According to r2SCAN, B2 TmMg in Pm-3m has a unit-cell volume of 52.54 Å³ and a number of atoms in the cell of 2.
According to r2SCAN, SrCu2Ga in Fm-3m has a unit-cell volume (16 atoms) of 301.4 Å³.
At the r2SCAN level, tetragonal Ti<sub>3</sub>PdAg<sub>2</sub> in P4/mmm, #123 shows a volume of the conventional unit cell (Z = 1) of 99.20 Å³.
At the PBE level, tetragonal MgMnGe in P4/nmm, #129 shows a unit cell volume (6 atoms) of 115.9 Å³.
At the rVV10 level, monoclinic ReMo<sub>2</sub>S<sub>4</sub>SeTe in Cm, #8 shows a unit cell volume (18 atoms) of 363.8 Å³.
At the PBEsol+D3(BJ) level, tetragonal Rb<sub>2</sub>KAuO in P4/mmm, #123 shows a volume of the unit cell (Z = 1) of 145.2 Å³.
According to vdW-DF2, tetragonal Hf<sub>4</sub>TiBN<sub>4</sub> in I4/m, #87 has a unit-cell volume of 249.2 Å³, a number of formula units Z of 2 and a volume per atom of 12.46 Å³.
At the MACE-MPA-0 (machine-learned potential) level, tetragonal SnSi<sub>4</sub>CGe<sub>4</sub> in I-4m2, #119 shows a conventional cell volume (Z = 2) of 406.1 Å³ and a volume per atom of 20.31 Å³.
At the r2SCAN level, cubic NaF in Pm-3m, #221 shows a cell volume V of 21.80 Å³, a number of formula units Z of 1 and a volume per atom of 10.90 Å³.
At the r2SCAN+D3(BJ) level, orthorhombic LaLu<sub>2</sub>AlO<sub>6</sub> in Pmn2<sub>1</sub>, #31 shows a unit-cell volume of 260.9 Å³ and a number of formula units Z of 2.
At the r2SCANh level, KAgC2O5 in P21 shows a unit cell volume of 235.3 Å³, a number of formula units Z of 2 and a volume per atom of 13.07 Å³.
At the r2SCAN level, Mg2Ga2O3 in Cm shows a cell volume of 371.0 Å³ and a number of atoms in the cell of 28.
According to WC, tetragonal SbAsO<sub>4</sub> in I4<sub>1</sub>/a, #88 has a unit cell volume of 296.3 Å³ and a number of formula units Z of 4.
At the PET-MAD-S 1.6 (machine-learned potential) level, tetragonal Y<sub>5</sub>RuIr<sub>4</sub> in P4/mmm, #123 shows a unit-cell volume (10 atoms) of 198.4 Å³ and a volume per atom of 19.84 Å³.
At the SCAN level, tetragonal CsKH<sub>2</sub>Br<sub>4</sub> in I422, #97 shows a volume of the unit cell of 503.6 Å³, a number of formula units Z of 2 and a volume per atom of 31.48 Å³.
At the LDA level, trigonal Sn<sub>2</sub>PtS<sub>4</sub>Se<sub>2</sub> in P3m1, #156 shows a volume of the conventional unit cell (9 atoms) of 188.7 Å³ and a volume per atom of 20.97 Å³.
According to r2SCAN, Sr3Ca4Ag4 in Immm has a unit cell volume (22 atoms) of 727.8 Å³.
According to PBE, hexagonal close-packed Ru has a volume of the conventional unit cell of 27.52 Å³, a number of atoms in the cell of 2 and a volume per atom of 13.76 Å³.
According to LDA, triclinic PdPtS<sub>4</sub>Cl<sub>4</sub> in P-1, #2 has a unit cell volume (10 atoms) of 194.8 Å³ and a volume per atom of 19.48 Å³.
At the r2SCAN+rVV10 level, ZrTi2Ta2MoO14 in P21/m shows a cell volume V of 511.2 Å³ and a number of formula units Z of 2.
According to r2SCAN+rVV10, orthorhombic CaTi<sub>3</sub>O<sub>7</sub> in Pnma, #62 has a unit cell volume (Z = 4) of 552.6 Å³ and a volume per atom of 12.56 Å³.
According to PBE+D3, wurtzite LiF has a cell volume (Z = 2) of 40.08 Å³ and a volume per atom of 10.02 Å³.
At the HSE06 level, monoclinic Na<sub>2</sub>ZnPH in P2<sub>1</sub>/m, #11 shows a volume of the unit cell (Z = 2) of 171.9 Å³ and a volume per atom of 17.19 Å³.
According to r2SCAN, AlB2-type CrB<sub>2</sub> has a volume of the unit cell (Z = 1) of 23.46 Å³ and a volume per atom of 7.820 Å³.